First-principles data

When the (10-10) facet of LuCuO<sub>2</sub> (space group P6<sub>3</sub>/mmc) is calculated with DFT-r2SCAN, the surface energy is 0.9 J/m².
We ran r2SCAN+U on Ni<sub>2</sub>(SeO<sub>3</sub>)F<sub>2</sub> (space group Pnma) and found that its density is 5.03 g/cm³ and its energy above competing phases is -32 meV/atom.
We ran DFT-r2SCAN on CaZn3F8 (space group Cm) and found that its highest polar longitudinal frequency is 546 cm-1.
We ran r2SCAN+SOC on CuAl2-type FeSn<sub>2</sub> and found that its orbital moments (spins along c, Fe) is 0.077 μB.
We ran DFT-r2SCAN on Hf<sub>2</sub>FeGa (space group P4/mmm) and found that its electrons per atom (filled shells, Hf 5d) is 3.1, its band centre from the Fermi level (filled shells, Hf 5d) is -2.46 eV, its electrons per atom (filled shells, Fe 3d) is 6.8, its band centre from the Fermi level (filled shells, Fe 3d) is -2.00 eV, its electrons per atom (filled shells, Ga 4s) is 1.1 and its band centre from the Fermi level (filled shells, Ga 4s) is -7.20 eV.
When PbCdCoO<sub>4</sub> (space group Imma) is calculated with r2SCAN+U, the field gradient Vzz (Pb) is -19.3 ×10²¹ V/m², the field gradient's asymmetry (Pb) is 0.67, the field gradient Vzz (Cd) is 2.65 ×10²¹ V/m², the field gradient's asymmetry (Cd) is 0.77, the field gradient Vzz (Co) is -10.4 ×10²¹ V/m² and the field gradient's asymmetry (Co) is 0.67.
We ran BLYP on CdSnAsSb (space group R3m) (+4.5% uniaxial strain along [0001]) and found that its theoretical band gap is 0.0 eV.
When LuMoO<sub>4</sub>Cl (space group P-1) is calculated with DFT-r2SCAN, the mean phonon frequency (Lu) is 122 cm-1, the mean phonon frequency (Mo) is 304 cm-1, the mean phonon frequency (O) is 437 cm-1 and the mean phonon frequency (Cl) is 172 cm-1.
When the (0001) facet of LuH<sub>3</sub> (space group P-3c1) (top layer 3 H, then H) is calculated with DFT-r2SCAN, the surface energy is 0.6 J/m².
We ran DFT-r2SCAN on K<sub>3</sub>RhO<sub>2</sub> (space group Pnma) and found that its volume is 22 Å³ per atom.
When a dilute Zn dopant in ordered Hf<sub>1.5</sub>Zr<sub>0.5</sub>N (space group C2/m) is calculated with DFT-r2SCAN, the heat of solution of Zn is 1.90 eV, the heat of solution of Zn at saturation is 2.67 eV and the change of volume by one atom of Zn is 12.4 Å³.
We ran DFT-r2SCAN on LaNi<sub>2</sub>Ge<sub>3</sub> (space group I4/mmm) and found that its formation energy is -0.6 eV per atom.
We ran r2SCAN+rVV10 shifted to the HSE06 gap on C<sub>6</sub>H<sub>4</sub>CdN<sub>2</sub>O<sub>4</sub>S<sub>3</sub> (space group P2<sub>1</sub>2<sub>1</sub>2<sub>1</sub>) and found that its refractive index at long wavelengths is 1.89, its electronic permittivity is 3.57, its refractive index at 589 nm is 1.94, its birefringence at long wavelengths is 0.169, its birefringence at 589 nm is 0.197 and its Abbe number is 23.
We ran DFT-r2SCAN on LiAgZnSiO<sub>4</sub> (space group I-4) and found that its density is 4.94 g/cm³, its energy above competing phases is 27 meV/atom and its cohesive energy is 4.75 eV/atom.
When Ni<sub>2</sub>HTeO<sub>6</sub> (space group P1) is calculated with r2SCAN+U, the energy above hull is 80 meV/atom, the density is 5.48 g/cm³ and the formation energy with spin-orbit coupling is -1.075 eV/atom.
We ran DFT-PBEsol on CoPt<sub>4</sub>Ni (space group P4/mmm) (+2.25% uniaxial strain along [100]) and found that its magnetic moment is 0.7 μB per atom.